DFT results

crystal; space group; case; theory; remark; result
Ti4CO; No. 109; -; r²SCAN; -; "electron–phonon coupling constant λ 0.26; proportion of the total e-ph coupling strength λ carried by the three lowest-lying branches 13 %; Tc 0.00 K; Tc^aniso 0.00 K; Sommerfeld constant γ including the electron-phonon factor (1 + λ) 6.7 mJ/(K² mol of formula units); electronic density of states N(EF) for both spin directions 0.38 per eV per atom"
AgPbAsS3; No. 14; N(S), Wyckoff position 4e at (0.38, 0.72, 0.64); r2SCAN with HSE06 band edges; -; "E(+/0) - E_VBM 0.22 eV; E_CBM - E(+/0) 1.87 eV; E(0/-) - E_VBM 0.42 eV; E_CBM - E(0/-) 1.66 eV"
ZrNbB3; No. 63; -; r²SCAN; -; "G 222 GPa; E 516 GPa"
Tl3PaF8; No. 221; -; r²SCAN; -; "electric field gradient Vzz at Tl 7.33 ×10²¹ V/m²; thallium electric field gradient (EFG) asymmetry parameter 0.00; electric field gradient Vzz at Pa 0.00 ×10²¹ V/m²; electric field gradient Vzz at F 4.81 ×10²¹ V/m²; fluorine electric field gradient (EFG) asymmetry parameter 0.00"
Y2Pd3H9; No. 191; -; r²SCAN; -; average volume per atom 14.1 Å^3/atom
Mg8La; -; slab model of the (110) surface, parent-cubic {100} orientation, with a thickness of about 14 Å; BEEF-vdW; -; work function Φ 3.57 eV
anatase titanium dioxide; -; O diffusion via vacancies, q = +2; RPA+ on r2SCAN's orbitals; not checked against measurements; activation energy for one nearest-neighbor hop (2.46 Å) 0.07 eV
CaZr2Zn3; No. 123; -; r²SCAN; -; absorptive part ε2 of the interband dielectric function averaged from 800 to 2500 nm 30
Zn2SiO4 (zinc silicate); No. 121; at T = 600 K; r²SCAN; -; "median mean free path of heat carriers 51 nm; v_median of heat-carrying phonons 3.2 km/s; κ-weighted median phonon relaxation time 15 ps"
full-Heusler TiFe2Ge; Fm-3m; on the lattice of TiFe2Si; PET-OMat-S (machine-learned potential); -; lowest Γ-point phonon frequency excluding acoustic modes (imaginary reported as negative) 258.8 cm⁻¹
MnFePtGa; Imm2; -; r2SCAN with spin–orbit coupling; -; "MCA constant 8.86 MJ/m³; magnetocrystalline anisotropy energy 1.5 meV per magnetic atom"
LuAgSi; No. 189; Lu 4d XPS peak, reference: lutetium, in space group 194; r²SCAN; -; "BE shift 0.42 eV; initial-state BE shift 0.16 eV; screening contribution to the core-level shift 0.26 eV"